Computed values

VFe₄Ir₁₅ (P4/mmm, No. 123) | r2SCAN meta-GGA | PDOS(EF) of vanadium 3d orbitals per eV per atom of V: 0.80 | PDOS(EF) of iron 3d orbitals per eV per atom of Fe: 0.57 | PDOS(EF) of iridium 5d orbitals per eV per atom of Ir: 0.82
pyrite platinum diphosphide, C substituting for P (C_P), growth conditions most conducive to defect formation | r2SCAN with HSE06 band edges (remark: further charges may be stable) | formation energy at the VBM for charge state +1: 3.10 eV | formation energy at the VBM for charge state -1: 3.25 eV
PbSn₂PoTe₂ (Pnma, No. 62), (1 0 0) facet | r2SCAN+rVV10 | surface energy per unit area: 0.23 J/m^2
TaSi₂/AlGaAs₂(001) interface | r2SCAN meta-GGA | specific interface energy γi: 1.64 J/m^2
tetragonal strontium hafnium oxide, Ir substituting for Hf (Ir_Hf), on 1 of 8 sublattice sites | rVV10 | total spin moment ms of the cell: 1.002 μB | largest atomic spin magnetic moment: 0.617 μB
MnRe2O8 (C2/m) | r2SCAN+U+rVV10 (remark: without LO-TO splitting) | highest phonon wavenumber at q = 0 (without LO–TO splitting): 1015 cm-1
CaY₂Cu (P4/mmm, No. 123), (1 1 0) facet, t_film = 12.4 Å | r2SCAN meta-GGA | surface energy per unit area: 0.81 J/m^2
ZrCuIn (F-43m, No. 216) | r2SCAN meta-GGA | formation energy: -0.33 eV atom⁻¹
YRu₂Zn₂C (P4/mmm, No. 123) | r2SCAN meta-GGA | perceptual lightness L*: 77 | color coordinate a*: -2 | CIELAB b*: 4 | metric chroma C*ab: 5
CdIrBr₆ (C2/m, No. 12) | HSE06 hybrid DFT | calculated E_gap: 1.11 eV
pyrochlore lanthanum zirconium oxide, Co substituting for Zr (Co_Zr), growth conditions most conducive to defect formation | r2SCAN with HSE06 band edges (remark: further charges may be stable) | formation energy at the VBM for charge state 0: 1.80 eV | formation energy at the VBM for charge state -1: 3.88 eV | formation energy at the VBM for charge state -2: 6.70 eV
CoPtNi₂Si₄ (I4mm, No. 107), +2.4% biaxial strain parallel to (001) | r2SCAN+rVV10+SOC | average volume per atom: 12.1 A^3/atom
KCd(CO₃)F (P-6c2, No. 188), p-type carriers | HSE06 + SOC (remark: The holes are so heavy that they may hop rather than move in bands, which the calculation assumes) | Seebeck coefficient at 900 K and a carrier concentration of 1e+18 cm⁻³: 867 uV/K | Seebeck coefficient at 900 K and a carrier concentration of 1e+19 cm⁻³: 668 uV/K | Seebeck coefficient at 900 K and a carrier concentration of 1e+20 cm⁻³: 469 uV/K | Seebeck coefficient at 900 K and a carrier concentration of 1e+21 cm⁻³: 268 uV/K
Ba₄OBr₆ (P6₃mc, No. 186) | r2SCAN+rVV10 and r2SCAN | conduction-band Fröhlich electron–phonon coupling constant: 2.58 | polaronic binding energy of a conduction electron: 62 meV | polaron-renormalized electron effective mass: 0.60 m_0 | effective longitudinal optical phonon frequency: 23 meV
MgZn2Te3 (Cc) | r2SCAN meta-GGA | bulk elastic modulus: 45 GPa
a-Ge₀.₃₁Sb₀.₂₇Te₀.₄₂ | r2SCAN+rVV10 (remark: a learned potential made the glass) | density: 5.741 g/cc | modulus of elasticity: 28.8 GPa | average coordination number Z: 2.99 | mean bond length ⟨d⟩: 2.755 Å | formation energy E_f: 0.0671 eV atom⁻¹